Simulation summary

Q: What does LDA give for TaP (I4<sub>1</sub>md)?
A: The unit cell volume (8 atoms) is 122.2 Å³.

Task: estimate the r2SCAN+rVV10 result for YPuI6 (C2).
Answer: volume of the unit cell (Z = 2) 698.9 Å³ and volume per atom 43.68 Å³

Task: estimate the PET-OMAD-S (machine-learned potential) result for wurtzite AlSb.
Answer: conventional cell volume (Z = 2) 116.5 Å³

Task: estimate the GGA-PBE result for FeMn<sub>3</sub>Cr<sub>2</sub> (Amm2).
Answer: unit cell volume 268.8 Å³, number of formula units Z 4 and volume per atom 11.20 Å³

Task: estimate the r2SCAN+rVV10 result for In<sub>2</sub>Ge<sub>2</sub>O<sub>7</sub> (P2<sub>1</sub>/c).
Answer: volume of the conventional unit cell (22 atoms) 279.6 Å³

Q: What does rev-vdW-DF2 give for Po3Te2 (R-3m)?
A: The volume of the unit cell (hexagonal axes) is 525.5 Å³ and the number of formula units Z is 3.

Q: What does PET-OMat-S (machine-learned potential) give for InHf<sub>6</sub>N (R-3)?
A: The volume of the unit cell (hexagonal axes, 24 atoms) is 476.5 Å³.

Task: estimate the rev-vdW-DF2 result for In<sub>2</sub>Hg<sub>3</sub>S<sub>6</sub> (P3m1).
Answer: cell volume V 279.1 Å³, number of atoms in the cell 11 and volume per atom 25.37 Å³

Task: estimate the GGA-PBE result for K<sub>2</sub>S<sub>2</sub>O<sub>7</sub> (P1).
Answer: unit cell volume 194.9 Å³, number of atoms in the cell 11 and volume per atom 17.72 Å³

Task: estimate the r²SCAN result for TiBa<sub>2</sub>O<sub>4</sub> (I4/mmm).
Answer: cell volume (14 atoms) 214.2 Å³

Task: estimate the r2SCAN+SOC result for Sr5N2S2 (C2/m).
Answer: cell volume (Z = 2) 453.3 Å³ and volume per atom 25.18 Å³

Task: estimate the GGA-PBEsol result for CdKP (P6<sub>3</sub>/mmc).
Answer: unit-cell volume 162.3 Å³ and number of formula units Z 2

Q: What does GGA-PBEsol give for AgBaP (I4<sub>1</sub>md)?
A: The unit cell volume is 299.4 Å³ and the number of formula units Z is 4.

Task: estimate the GGA-PBEsol result for MgGeN<sub>2</sub> (R3m).
Answer: unit cell volume (hexagonal axes) 143.6 Å³ and number of formula units Z 3

Task: estimate the r²SCAN result for Be2SnSiN4 (I-4).
Answer: cell volume 153.9 Å³ and number of atoms in the cell 16

Q: What does rev-vdW-DF2 give for B<sub>2</sub>NSb (P-6m2)?
A: The cell volume is 71.98 Å³, the number of formula units Z is 1 and the volume per atom is 17.99 Å³.

Q: What does MACE-MPA-0 (machine-learned potential) give for NiCuAl4 (P-3m1)?
A: The unit-cell volume (6 atoms) is 85.63 Å³.

Task: estimate the r2SCAN+rVV10 result for InRh(BO3)2 (R-3).
Answer: volume of the conventional unit cell (hexagonal axes) 290.7 Å³ and number of formula units Z 3

Q: What does GGA-PBE give for Cs2TaTe3 (Imm2, No. 44)?
A: The unit-cell volume (24 atoms) is 994.6 Å³ and the volume per atom is 41.44 Å³.

Task: estimate the r²SCAN result for Rb2GaB5O10·4H2O (C2221).
Answer: unit cell volume (Z = 4) 1382 Å³

Task: estimate the SevenNet-l3i5+D3(BJ) (machine-learned potential) result for TiZrCa<sub>2</sub>O<sub>6</sub> (Amm2).
Answer: cell volume V 265.7 Å³ and number of formula units Z 2

Task: estimate the r²SCAN result for MgZrN2 (I41/amd).
Answer: cell volume V (Z = 4) 183.0 Å³

Task: estimate the r²SCAN result for La4Au3Li (Pmm2).
Answer: unit-cell volume 224.0 Å³ and number of formula units Z 1

Q: What does HSE06 give for Cd<sub>3</sub>HgS<sub>2</sub>Se<sub>2</sub> (R3m)?
A: The unit-cell volume (hexagonal axes) is 655.7 Å³, the number of formula units Z is 3 and the volume per atom is 27.32 Å³.

Q: What does HSE06 give for Ag<sub>2</sub>AuPt<sub>3</sub>Pd<sub>4</sub>La<sub>2</sub> (Pm)?
A: The unit cell volume (12 atoms) is 224.6 Å³.

Task: estimate the GGA-PBEsol result for Cr<sub>4</sub>Ti<sub>4</sub>C<sub>3</sub>N (I4mm).
Answer: unit cell volume 251.4 Å³ and number of formula units Z 2

Q: What does PET-MAD-S 1.6 (machine-learned potential) give for AgAl3Bi2Te2 (P-4m2)?
A: The volume of the unit cell (Z = 1) is 253.0 Å³.

Task: estimate the r²SCAN result for NbScO<sub>3</sub> (P1).
Answer: unit cell volume (60 atoms) 694.8 Å³ and volume per atom 11.58 Å³

Q: What does r2SCAN+D4 give for SiCl<sub>2</sub> (C2/m)?
A: The conventional cell volume (Z = 8) is 732.2 Å³.

Q: What does GGA-PBEsol give for monoclinic TaLaO<sub>4</sub>?
A: The unit cell volume is 323.2 Å³ and the number of atoms in the cell is 24.

Task: estimate the vdW-DF-C09 result for MgRh2Ga (Fm-3m).
Answer: conventional cell volume (16 atoms) 223.4 Å³

Q: What does GGA-PBEsol give for CdSiP<sub>2</sub> (R3m)?
A: The unit cell volume (hexagonal axes, Z = 3) is 257.8 Å³.